At the HSE12 level, tetragonal SbPS (P4/nmm, No. 129) shows an electronic DOS in a window of about ±0.2 eV centered on the Fermi energy of 0.185 states/eV per atom.
At the DFT (PBEsol) level, the (10-11) facet of rhombohedral Co2Sb3 (cobalt antimonide) (R-3c, No. 167) (5.2 Å film) shows an electronic DOS in a window of about ±0.2 eV centered on the Fermi energy of 1.149 states/eV per atom.